Computed values

compound; space group; case; method; remark; total magnetic moment per atom [μB/atom]
K4O5Os; C2, no. 5; -; r²SCAN; -; 0.0
SrLaCo2Si2; P4mm; -; r²SCAN; -; 0.0
Ge4MoN8Re; Pmma, no. 51; -; r²SCAN; -; 0.0
TiPtNiCd; I-4m2; on the lattice of TiPtNiZn; GGA-PBEsol; -; 0.0
nickel(III) phosphate; I4_1md, no. 109; -; LDA; -; 0.2
Mg5N8Ta3; R-3m, no. 166; -; r²SCAN; -; 0.0
CuUO4; P21/c; -; r²SCAN; -; 0.0
CeCo9Ga4; I4/mcm, no. 140; -; r²SCAN; -; 0.9
BiMn2O5; Pbam, no. 55; -; PBE0; in its own antiferromagnetic order; 0.0
CeHPtSb; P3m1, no. 156; -; r²SCAN; -; 0.0
LaOs4Sb12; Im-3, no. 204; -; PBE+D3; -; 0.0
AlMn5; P4/mmm, no. 123; -; r2SCAN+SOC; doubtful: the run may have ended in a false, metastable or unconverged electronic or spin state; 2.8
MnIr2Pt; P4/mmm; -; r²SCAN; -; 0.0
Ba6Ca7H26; C2/m, no. 12; -; r²SCAN; -; 0.0
Tl2MoI4Cl2; P-1; -; r2SCAN+U+rVV10; -; 0.0
Co2Ga2La; Fmmm, no. 69; -; r²SCAN; -; 0.0